Calculations on InGaO₃ (space group R3c) with DFT (PBE) yield a conventional cell volume (hexagonal axes, Z = 6) of 345.5 Å³ and a volume per atom of 11.52 Å³.

Calculations on Ga₃AlNSb₃ (space group Pmm2) with DFT-LDA yield a conventional cell volume (8 atoms) of 183.4 Å³.

Calculations on SrZrO3 (space group R3c) with rigid-ion Morse (force field) yield a conventional cell volume (hexagonal axes, Z = 6) of 423.5 Å³.

Calculations on Zr₆C₃O₂ (space group C2/m) with DFT (r2SCAN) yield a conventional cell volume of 303.1 Å³ and a number of formula units Z of 2.

Calculations on YZn₂O₆ (space group P-31m) with PET-OMat-S (machine-learned potential) (remark: doubtful: it relaxed to a cell whose proportions differ from the given one's by over 8%) yield a conventional cell volume (Z = 1) of 114.1 Å³ and a volume per atom of 12.68 Å³.

With rVV10, we obtain for Hf₂Se₃Te (space group Pm) a conventional cell volume of 164.3 Å³, a number of formula units Z of 1 and a volume per atom of 27.39 Å³.

Calculations on Mg2AuCu3 (space group R-3m) with DFT-LDA yield a conventional cell volume (hexagonal axes) of 261.7 Å³ and a number of atoms in the cell of 18.

With DFT (r2SCAN), we obtain for AgI (space group Cmcm) a conventional cell volume (Z = 4) of 232.1 Å³.